Simulation summary

TaNi₅ (Cmmm, No. 65) | HISS | unit-cell volume: 136.0 Å³ | number of formula units Z: 2
ScNbGa₂ (P4/mmm, No. 123) | MACE-MPA-0 (machine-learned potential) | cell volume V (4 atoms): 69.80 Å³
LaPtAs (P6̄m2, No. 187) | r²SCAN+rVV10 | volume of the conventional unit cell (3 atoms): 66.84 Å³
C1b MnPtSn | rev-vdW-DF2 | conventional cell volume: 235.3 Å³ | number of atoms in the cell: 12
Na2Hf3N4 (R-3m) | PBEsol | unit cell volume (hexagonal axes, Z = 3): 378.8 Å³
Ti2ZnSi (Pmmm) | AM05 | volume of the conventional unit cell (Z = 1): 57.34 Å³
hcp iridium | r2SCAN | unit cell volume (2 atoms): 28.71 Å³ | volume per atom: 14.35 Å³
Zr5RuSb3 (P63/mcm) | r2SCAN | cell volume (18 atoms): 384.3 Å³